Computed values

Sr₇Bi₃O₂ in I4/mmm, no. 139, (101) face, outermost layer Sr, subsurface Bi
functional: r²SCAN+rVV10
electron work function: 2.6 eV

Co₃In₂P₄ in Pm, no. 6
functional: PET-OMat, harmonic, on a structure that the potential relaxed and DFT didn't
MLIP-predicted lowest ω_opt(Γ) (< 0 if imaginary): -16 cm-1
highest Γ-point phonon frequency without LO-TO splitting (machine-learning potential): 455 cm-1
lowest vibrational wavenumber among modes that double the unit cell (machine-learned force field, negative when imaginary): -164 cm-1
wavenumber of the largest imaginary mode from a machine-learned force field (written as negative, 0 if absent): -164 cm-1
MLIP maximum phonon frequency: 457 cm-1

SrZrTe₄ in Cmcm, no. 63
functional: r²SCAN+rVV10
reflectance dip wavelength: 620 nm
reflectivity at the dip wavelength: 36 %

spinel magnesium indium sulfide, Co_Mg center
functional: r²SCAN with HSE06 band edges
number of unpaired electrons per defect of charge +2: 5
number of unpaired electrons per defect of charge +1: 4
number of unpaired electrons per defect of charge 0: 3
number of unpaired electrons per defect of charge -1: 2

C₆H₆BrN in P2₁/m, no. 11, P = 3 GPa
functional: rVV10
remark: doubtful
hole effective mass (harmonic mean over directions): 2.749 mₑ

YPt₂Zn₂ in I4/mmm, no. 139
functional: r2SCAN
EFG tensor eigenvalue Vzz for Y: 9.39 ×10²¹ V/m²
yttrium electric field gradient (EFG) asymmetry parameter: 0.00
EFG tensor eigenvalue Vzz for Zn: -1.31 ×10²¹ V/m²
zinc electric field gradient (EFG) asymmetry parameter: 0.00
size of the Zn NMR quadrupolar coupling CQ: 3.86 MHz
highest nuclear quadrupole resonance frequency of zinc: 1.16 MHz

NaInGeO₄ in I4̄, no. 82
functional: LDA
computed Eg (direct): 2.534 eV

Rh₄InAs₃ in Imm2, no. 44
functional: r²SCAN, Reuss's bound at 300 K
bulk modulus in the Reuss approximation at room temperature from the r2SCAN meta-GGA: 161.1 GPa

ordered Sn₀.₂₅Ge₀.₇₅O₂ in Immm, no. 71, Oᵢ center
functional: HSE06
ZPL energy for electron capture by the +1 charge state: 2.49 eV
relaxation energy E_rel (electron capture, initial charge +1): 1.26 eV
mean energy of the phonons coupled to electron capture by a center of charge +1: 82 meV
lower limit of the Huang-Rhys parameter for electron capture at q = +1: 15.4
classical activation energy for non-radiative electron capture by a centre of charge +1: 0.30 eV
PL peak position for radiative electron capture by the +1 charge state: 1.23 eV

NiAs-type magnesium telluride
functional: derived from AMSET without the carriers' screening of phonons (r²SCAN's bands fitted to HSE06's, with spin-orbit coupling), and from the phonons' Boltzmann equation (r²SCAN+rVV10)
dimensionless figure of merit at 900 K, optimised over electron concentration, with the phonon thermal conductivity scaled from 300 K: 0.6

HfTiRh₄Zn₂ in P4/mmm, no. 123
functional: r2SCAN
N(EF) with SOC: 0.13 per eV per atom
atomisation energy per atom including spin-orbit effects: 5.20 eV atom⁻¹

Bi₃PtO₇ in C222₁, no. 20, (001) face, outermost layer Bi₂O₃, subsurface 2 O and, on the other side, outermost layer 2 O, subsurface BiPt
functional: r2SCAN
mean surface energy γ: 0.65 J m⁻²
tensile surface stress averaged over both faces and all in-plane directions: 1.0 N/m

ZnIr₂Se₄ in Fd3̄m, no. 227
functional: HSE06 with spin–orbit coupling
undoped Seebeck coefficient α at 900 K (scattering rate ∝ DOS): -863 μV/K

YRuGa₂ in P2₁/m, no. 11
functional: r2SCAN
C46: 9.9 GPa

NbP2 in C2/m, +1.2% uniaxial strain along [010]
functional: optB88-vdW
volume: 17 A^3/atom

PtPd₆Au in Fm3̄m, no. 225
functional: optB86b-vdW
electronic DOS in a window of about ±0.2 eV centered on the Fermi energy: 1.670 states/eV per atom

Pnnm NiSb2(110) on R-3m KPrTe2(0001)
functional: r²SCAN+rVV10
shortest distance across the interface: 3.30 Å
dipole-induced potential shift at the interface: 2.40 eV

ordered BaGa₀.₅Al₁.₅ in Pmm2, no. 25
functional: r2SCAN
bulk modulus K: 39 GPa

Ce₄Mg₇Ge₆ in C2/m, no. 12
functional: r2SCAN
ΔE_hull: 0.0 meV/atom
cohesive energy Ec: 3.63 eV atom⁻¹
ρ: 4.89 g/cm³

Ca₄Pd₂AgAu in R3̄m, no. 166
functional: r2SCAN
average imaginary part of the interband relative permittivity (800–2500 nm): 18

NiAsO₄·H₂O in C2/c, no. 15
functional: HSE06
magnitude of the largest Ni magnetic moment within atomic spheres: 0.94 Bohr magnetons

Nb₃Cr₃N in Fd3̄m, no. 227, dilute limit of Ir doping
functional: r2SCAN
remark: it replaces Cr
ΔH_soln (at solute saturation): 0.49 eV
misfit volume ΔV: 5.7 Å³ per solute atom

TaIrZn in Cmcm, no. 63
functional: r2SCAN
shear modulus G: 80.9 GPa
Young's modulus E: 217 GPa
Poisson ratio (ν): 0.34
ρ: 15.5 g/cm³
bulk modulus: 225 GPa
universal anisotropy index A^U: 0.51

Sr₃In₉Ge₂ in Immm, no. 71
functional: r2SCAN
EFG tensor eigenvalue Vzz for Ge: 8.69 ×10²¹ V/m²
germanium electric field gradient (EFG) asymmetry parameter: 0.48
size of the Ge NMR quadrupolar coupling CQ: 41.2 MHz
highest nuclear quadrupole resonance frequency of germanium: 6.73 MHz